r²SCAN+rVV10 predicts that LiAgBr2 (P3m1) has a convex hull distance ΔE_hull of 50 meV atom⁻¹, a cohesive energy of 2.97 eV per atom and a density of 4.22 g/cm3.

r²SCAN+rVV10 predicts that CeBr2Cl6 (C2/c) has a convex hull distance ΔE_hull of 65 meV atom⁻¹, a cohesive energy of 2.96 eV per atom and a density of 3.00 g/cm3.

r2SCAN predicts that RbK2AgF4 (Cmcm) has a convex hull distance ΔE_hull of 58 meV atom⁻¹, a cohesive energy of 3.53 eV per atom and a density of 3.67 g/cm3.

r²SCAN+U+rVV10 predicts that KPbMnCl6 (C2/c) has a convex hull distance ΔE_hull of 72 meV atom⁻¹, a density of 3.26 g/cm3 and an E_form (SOC) of -1.449 eV per atom.

r²SCAN+rVV10 predicts that Cs3Ca2At2Br5 (I4/mmm) has a convex hull distance ΔE_hull of 0.0 meV atom⁻¹, a density of 4.40 g/cm3 and an E_form (SOC) of -2.030 eV per atom.

r²SCAN+U gives Tl3MnV2F9 (P-3m1) a convex hull distance ΔE_hull of 1 meV atom⁻¹, a density of 6.99 g/cm3 and an E_form (SOC) of -2.559 eV per atom.

r2SCAN predicts that CuAuF4 (P-1) has a convex hull distance ΔE_hull of 101 meV atom⁻¹, a cohesive energy of 3.15 eV per atom, a density of 6.66 g/cm3 and an E_form (SOC) of -1.351 eV per atom.

r²SCAN+U gives orthorhombic FeAlO3 a convex hull distance ΔE_hull of 21 meV atom⁻¹ and a density of 4.39 g/cm3.

r²SCAN+U+rVV10 gives BiCrO4 (P2_1/c) a convex hull distance ΔE_hull of 59 meV atom⁻¹, a density of 6.67 g/cm3 and an E_form (SOC) of -1.547 eV per atom.

r²SCAN+rVV10 gives GaHI4 (P-1) a convex hull distance ΔE_hull of 13 meV atom⁻¹, a cohesive energy of 2.21 eV per atom, a density of 4.53 g/cm3 and an E_form (SOC) of -0.338 eV per atom.

r²SCAN+U predicts that sodium ferrate(VI) (Na2FeO4) (Cmcm) has a convex hull distance ΔE_hull of 127 meV atom⁻¹ and a density of 2.94 g/cm3.

r²SCAN+rVV10 gives C12H9ClN4O3 (Cc) a convex hull distance ΔE_hull of 389 meV atom⁻¹, a cohesive energy of 5.01 eV per atom and a density of 1.58 g/cm3.

Experiment gives BiAlO3 (perovskite, R3c) a density of 8.201 g/cm³ (from unit-cell volume). r2SCAN predicts that BiAlO3 (P21/c) has a convex hull distance ΔE_hull of 103 meV atom⁻¹, a cohesive energy of 5.09 eV per atom, a density of 6.80 g/cm3 and an E_form (SOC) of -2.122 eV per atom.

r2SCAN gives KCu4MgV3O13 (P21/m) a convex hull distance ΔE_hull of 12 meV atom⁻¹, a cohesive energy of 5.09 eV per atom and a density of 4.28 g/cm3.

r²SCAN+rVV10 gives Cs2Sr2USe6 (C2/m) a convex hull distance ΔE_hull of 68 meV atom⁻¹, a cohesive energy of 4.22 eV per atom, a density of 4.70 g/cm3 and an E_form (SOC) of -1.721 eV per atom.

r²SCAN+rVV10 predicts that MgCdSe2 (P3m1) has a convex hull distance ΔE_hull of 72 meV atom⁻¹, a cohesive energy of 3.16 eV per atom and a density of 4.98 g/cm3.

r2SCAN gives NaIn2GaF6 (Fm-3m) a convex hull distance ΔE_hull of 35 meV atom⁻¹, a cohesive energy of 3.90 eV per atom and a density of 4.90 g/cm3.

r2SCAN gives HgZn3(CO3)4 (R32) a convex hull distance ΔE_hull of 14 meV atom⁻¹, a cohesive energy of 4.89 eV per atom, a density of 5.17 g/cm3 and an E_form (SOC) of -1.419 eV per atom.

r2SCAN gives Pd2US4 (I4_1/a) a convex hull distance ΔE_hull of 7 meV atom⁻¹, a cohesive energy of 4.68 eV per atom, a density of 7.02 g/cm3 and an E_form (SOC) of -1.037 eV per atom.

r²SCAN+rVV10 predicts that BaSr2Bi2 (P-3m1) has a convex hull distance ΔE_hull of 6 meV atom⁻¹, a cohesive energy of 3.37 eV per atom, a density of 5.54 g/cm3 and an E_form (SOC) of -1.111 eV per atom.

r2SCAN predicts that LiSrLaTi3O9 (P3m1) has a convex hull distance ΔE_hull of 54 meV atom⁻¹, a cohesive energy of 6.47 eV per atom and a density of 4.89 g/cm3.

r2SCAN gives WTc2Se4 (P1) a convex hull distance ΔE_hull of 0.0 meV atom⁻¹, a cohesive energy of 4.99 eV per atom, a density of 7.66 g/cm3 and an E_form (SOC) of -0.610 eV per atom.

r²SCAN+rVV10 predicts that BaSb (P-62m) has a convex hull distance ΔE_hull of 2 meV atom⁻¹, a cohesive energy of 3.73 eV per atom, a density of 5.02 g/cm3 and an E_form (SOC) of -1.224 eV per atom.

r²SCAN+rVV10 gives KTlAl2Cl8 (R-3) a convex hull distance ΔE_hull of 9 meV atom⁻¹, a cohesive energy of 3.66 eV per atom, a density of 2.86 g/cm3 and an E_form (SOC) of -1.869 eV per atom.